First-principles data

## YZrCu [Cmcm]
DFT (r2SCAN) results
elastic stiffness C11: 124 GPa
elastic stiffness C12: 48.2 GPa
elastic stiffness C13: 57.9 GPa
elastic stiffness C22: 143 GPa
elastic stiffness C23: 48.4 GPa
elastic stiffness C33: 139 GPa

## CaAl₂SiO₆ [C2]
DFT (r2SCAN) results
elastic stiffness C11: 264 GPa
elastic stiffness C12: 96.4 GPa
elastic stiffness C13: 89.9 GPa
elastic stiffness C22: 262 GPa
elastic stiffness C23: 92.1 GPa
elastic stiffness C33: 290 GPa

## Ca₃LaP₃ [P2₁3]
DFT (r2SCAN) results
elastic stiffness C11: 114 GPa
elastic stiffness C12: 24.8 GPa
elastic stiffness C44: 26.8 GPa

## TiTa3Nb2 [Cmmm]
DFT (r2SCAN) results
elastic stiffness C11: 233 GPa
elastic stiffness C12: 148 GPa
elastic stiffness C13: 136 GPa
elastic stiffness C22: 221 GPa
elastic stiffness C23: 137 GPa
elastic stiffness C33: 229 GPa

## CAS2 [P1̄]
DFT (r2SCAN) results
elastic stiffness C44: 45.4 GPa
elastic stiffness C55: 32.1 GPa
elastic stiffness C66: 30.3 GPa
elastic stiffness C14: 10.4 GPa
elastic stiffness C15: 15.8 GPa
elastic stiffness C16: -2.9 GPa

## Ba₂Mg₅Zn₅ [Pmmm]
DFT (r2SCAN) results
elastic stiffness C11: 70.7 GPa
elastic stiffness C12: 26.7 GPa
elastic stiffness C13: 30.6 GPa
elastic stiffness C22: 57.0 GPa
elastic stiffness C23: 24.1 GPa
elastic stiffness C33: 54.6 GPa

## bismuth disulfide [C2/m]
r²SCAN+rVV10 results
elastic stiffness C11: 109 GPa
elastic stiffness C12: 37.6 GPa
elastic stiffness C13: 20.5 GPa
elastic stiffness C22: 86.0 GPa
elastic stiffness C23: 14.7 GPa
elastic stiffness C33: 42.1 GPa

## YCu₄Al [Cmmm]
DFT (r2SCAN) results
elastic stiffness C44: 52.0 GPa
elastic stiffness C55: 63.1 GPa
elastic stiffness C66: 50.7 GPa

## TiVW [Imma]
DFT (r2SCAN) results
elastic stiffness C44: 59.0 GPa
elastic stiffness C55: 46.1 GPa
elastic stiffness C66: 45.6 GPa

## ErCu(TeO₃)₂Br [P2₁/c]
DFT (r2SCAN) results
elastic stiffness C11: 156 GPa
elastic stiffness C12: 42.1 GPa
elastic stiffness C13: 28.4 GPa
elastic stiffness C22: 108 GPa
elastic stiffness C23: 33.9 GPa
elastic stiffness C33: 57.2 GPa

## La₆RuRhPt₂ [R3]
DFT (r2SCAN) results
elastic stiffness C11: 63.0 GPa
elastic stiffness C12: 36.1 GPa
elastic stiffness C13: 30.8 GPa
elastic stiffness C33: 58.3 GPa
elastic stiffness C44: 19.4 GPa
elastic stiffness C14: -0.3 GPa

## ErCu₂Ge₂ [I4/mmm]
DFT (r2SCAN) results
elastic stiffness C11: 192 GPa
elastic stiffness C12: 64.9 GPa
elastic stiffness C13: 79.6 GPa
elastic stiffness C33: 196 GPa
elastic stiffness C44: 69.6 GPa
elastic stiffness C66: 51.4 GPa

## CaV₅O₇ [P2₁/c]
r²SCAN+U results
elastic stiffness C11: 259 GPa
elastic stiffness C12: 149 GPa
elastic stiffness C13: 127 GPa
elastic stiffness C22: 243 GPa
elastic stiffness C23: 122 GPa
elastic stiffness C33: 322 GPa

## MgZr₄Cu [P4/mmm]
DFT (r2SCAN) results
elastic stiffness C11: 149 GPa
elastic stiffness C12: 34.2 GPa
elastic stiffness C13: 66.5 GPa
elastic stiffness C33: 102 GPa
elastic stiffness C44: 59.1 GPa
elastic stiffness C66: 18.1 GPa

## Dy₆Ni₂Sn [Immm]
DFT (r2SCAN) results
elastic stiffness C44: 25.2 GPa
elastic stiffness C55: 24.5 GPa
elastic stiffness C66: 25.0 GPa

## Cu2Mn(AsO4)2 [P-1]
r²SCAN+U results
elastic stiffness C11: 159 GPa
elastic stiffness C12: 82.8 GPa
elastic stiffness C13: 64.9 GPa
elastic stiffness C22: 118 GPa
elastic stiffness C23: 70.0 GPa
elastic stiffness C33: 231 GPa